{"compound": "1L-In2Se3-tet/1L-HfNBr", "method": "HSE06 with r2SCAN's spin-orbit shift", "calculated lower sheet's gap [eV]": 2.97, "calculated upper sheet's gap [eV]": 1.50}
{"compound": "1L-BiClTe/1L-TiNBr", "method": "HSE06 with r2SCAN's spin-orbit shift", "calculated lower sheet's gap [eV]": 1.60, "calculated upper sheet's gap [eV]": 1.54}